First-principles data

At the DFT (r2SCAN) level, Ba4 Ga2 Zn3 [C2/m] shows an avg. Bader vol. (Ba) of 36.1 Å³, an avg. Bader vol. (Zn) of 27.4 Å³ and an avg. Bader vol. (Ga) of 26.9 Å³. According to r²SCAN with spin–orbit coupling, BiC₃N₃H₆S₆ [P1̄] has a spin-splitting energy ΔE (VB) of 0.00 meV, a valence-band spin-splitting coefficient α of 0.00 eV Å, a spin splitting of the conduction band of 0.00 meV and a linear spin-splitting coefficient of the conduction band of 0.00 eV Å. According to LC-ωPBE, tetragonal thallium indium diselenide (structure relaxed with r2SCAN+rVV10) has a theoretical smallest direct gap of 5.05 eV. In experiments on TlInSe2 (I4/mcm), the smallest direct gap is 1.36 eV (TlSe type, single crystal, forbidden direct transition, extrapolated to zero pressure, optical absorption). According to DFT (r2SCAN), Bi1 C1 Si1 Y4 [Cmcm] has a density of states at the Fermi level with spin-orbit coupling of 0.55 per eV per atom. At the r²SCAN+D3(BJ) level, V5S4Se6 [P3m1] (-3.6% uniaxial strain along [1-100]) shows a length of lattice vector a of 3.183 Å, a unit-cell edge length c of 30.45 Å, a calculated density of 5.214 g/cm3, an average nearest-neighbor distance ⟨d_NN⟩ of 2.370 Å, a minimum first-shell distance around Se of 2.430 Å and a longest Se–X distance (X = first-shell neighbor) of 2.477 Å. At the hybrid DFT (HSE06) level, SrAgCoF6 [P42nm] shows a theoretical smallest direct gap of 2.42 eV. At the DFT (r2SCAN) level, Ca2 Ga1 La1 N1 [P4/mmm] shows a La 5d orbital occupancy per atom of 2.0, a normalized first moment of the occupied La 5d projected density of states about E_F of -1.56 eV, a La 4f orbital occupancy per atom of 0.2, a normalized first moment of the occupied La 4f projected density of states about E_F of -1.32 eV, a Ga 4s orbital occupancy per atom of 1.5 and a normalized first moment of the occupied Ga 4s projected density of states about E_F of -5.34 eV. According to DFT (r2SCAN), Ca1 Ge2 O6 Zn1 [C2/c] (300 K) has a third-order force as a percentage of the second-order force for classical thermal displacements of 16, a percentage contribution of four-phonon processes to the scattering of heat-carrying phonons of 8 and a coherence contribution to lattice thermal conductivity in percent of 8. According to DFT (r2SCAN), Sr2Pt3CuSb4 [P-4m2] has an avg. Bader vol. (Sr) of 19.3 Å³, an avg. Bader vol. (Pt) of 26.3 Å³, an avg. Bader vol. (Cu) of 16.6 Å³ and an avg. Bader vol. (Sb) of 24.5 Å³. At the r²SCAN+DMFT at 600 K with a fixed double counting, paramagnetic level, Al6 Fe1 Si2 [P6̄2m] shows a DMFT spectral gap in the paramagnetic state of 0.0 eV, a DMFT mass enhancement of 1.19, a DMFT Sommerfeld coefficient C_el/T per formula unit of 7.5 mJ/(mol K²), a largest unscreened (instantaneous) local moment along one axis within DMFT of 1.59 μB and a largest long-lived local moment along one axis in paramagnetic DMFT of 0.26 μB. According to hybrid DFT (HSE06), Ca2 Si1 Te4 [Imma] (Imma-ordered, unlike-pair fraction 62%) has an average DOS within approximately ±0.4 eV of the Fermi level of 0.220 states/eV per atom. According to DFT (r2SCAN), Ni2 Pt1 [Pnma] has a modulus of the Ni atomic spin moment with SO coupling of 0.91 μB, a modulus of the Pt atomic spin moment with SO coupling of 0.27 μB and a total spin mag. moment incl. SO coupling of 1.92 μB per formula unit. According to r²SCAN+rVV10, Bi2In4S9 [P21/m] (at 300 K) has a frequency ω at which the normalized cumulative κ_L reaches 50% of 40 cm^-1 and a frequency ω at which the normalized cumulative κ_L reaches 90% of 144 cm^-1. According to r²SCAN+D4, from the Fermi surface, Pt3 Te2 [R3̄m] has an average plasma frequency of 5.42 eV. According to DFT (r2SCAN), BaVC [P42/mmc] has a net spin moment of 0.00 μB/atom. At the hybrid DFT (HSE06) level, Bi1 Nb3 S6 [P6₃22] shows a theoretical smallest direct gap of 0.32 eV.